DFT results

ScZr2Al (P4/mmm) by HSE -> heat of formation -0.26 eV atom⁻¹
PrHo3S6 (praseodymium holmium sulfide) (P21/m), N substitutional on S (NS), 2e site (0.39, 0.25, 0.56) by r²SCAN with HSE06 band edges (remark: further charges may be stable; 4f levels left out) -> acceptor ionization energy (0/−) 0.21 eV, (0/−) thermodynamic transition level below the conduction band edge 1.58 eV
LaRhH6 (lanthanum rhodium hydride) (R-3m) by GGA-PBEsol (remark: without LO-TO splitting) -> top zone-centre optical mode 1949 cm^-1
Cs2PdBiSb (C2/m), 2 + 2 superlattice by SevenNet-0+D3(BJ) (machine-learned potential) (remark: doubtful: it relaxed to a cell whose proportions differ from the given one's by over 8%) -> volume 37.3 A^3/atom
AgCuAl intermetallic (P-6m2) by r²SCAN -> ρ 7.532 g/cc, avg. NN distance r_NN 2.567 Å, a-axis length 4.276 Å, unit cell dimension c 2.762 Å, average distance from the Al site to its 3 nearest neighbors 2.469 Å
Cu13Ge2 (copper germanide) (C2/m), (510) facet by r²SCAN -> surface energy per unit area 1.30 J/m²
Zr3Mn2Cu intermetallic (P4/mmm) by r²SCAN -> DOS at E_F 0.77 per eV per atom
cubic CoSi(100)/cubic CoO(100) junction by r²SCAN+rVV10 (remark: this method failed a lab check: work of separation) -> work of separation (WoS) 2.45 J/m²